CdHg2ZnO4 in Cmmm | LDA | mean density of states in a window of roughly ±0.2 eV centred on E_F 0.171 states/eV per atom
YMnFeGe2 in I-4m2, +1.5% biaxial strain in the (001) plane | r²SCAN | mean density of states in a window of roughly ±0.2 eV centred on E_F 0.553 states/eV per atom | degree of spin polarisation around E_F -40.03 % | maximum local spin moment 3.572 Bohr magnetons
MoP2 in C2/m | HSE06 | mean density of states in a window of roughly ±0.2 eV centred on E_F 0.122 states/eV per atom
ScTi5 in P-62m | OFR2 | mean density of states in a window of roughly ±0.2 eV centred on E_F 0.951 states/eV per atom